Crystal, Space group, Functional, Result
AlInSb2, F-43m, SevenNet-0 (machine-learned potential), unit cell volume 2127 Å³; number of formula units Z 16
Ag3Al2InTe6, I-4, HSE06+D3, unit cell volume (48 atoms) 1451 Å³
Hg5S12Zn7, I-4, r²SCANh, unit-cell volume (48 atoms) 1053 Å³; volume per atom 21.93 Å³
C6H11NO5, P1, DFT-LDA, cell volume V (Z = 1) 171.7 Å³
O6Pb2TiZr, P4/mmm, r2SCAN meta-GGA, volume of the unit cell 133.7 Å³; number of atoms in the cell 10
hexagonal Sb2Te, -, PBE+D3(BJ), conventional cell volume 276.4 Å³; number of atoms in the cell 9
MgNi2O4, I41/amd, r2SCAN meta-GGA, conventional cell volume 276.9 Å³; number of formula units Z 4; volume per atom 9.890 Å³
Ta2WRu, Fm-3m, AM05, unit cell volume 253.6 Å³; number of formula units Z 4
CaTiF6, C2/m, HSE06 hybrid DFT, unit-cell volume 281.2 Å³; number of atoms in the cell 16; volume per atom 17.57 Å³
F4Na2OSTe, Cm, OFR2, unit-cell volume 298.1 Å³; number of formula units Z 2
IrZr, Pm-3m, r2SCAN meta-GGA, unit cell volume 35.72 Å³; number of formula units Z 1; volume per atom 17.86 Å³
Be2P2Sr, P-3m1, r²SCAN+rVV10, unit cell volume 86.50 Å³; number of formula units Z 1; volume per atom 17.30 Å³
ordered Mg0.5Zn0.5O, P-3m1, rigid-ion Morse (force field), unit-cell volume 111.4 Å³; number of atoms in the cell 12
Sc2Mg2Hf3, Cmmm, r2SCAN meta-GGA, unit cell volume 329.8 Å³; number of formula units Z 2
Zn6Bi, P-3, r2SCAN meta-GGA, unit cell volume 262.5 Å³; number of atoms in the cell 14
TiIn3O6, R3, PET-OMat-S (machine-learned potential), conventional cell volume (hexagonal axes) 385.5 Å³; number of atoms in the cell 30